Calculated properties

r2SCAN+rVV10 gives P63/mmc Ti2AlN(0001) on Fm-3m Ba2MgWO6(111) a minimum distance across the interface d_min of 2.02 angstrom and an interface dipole Δ of 3.98 eV.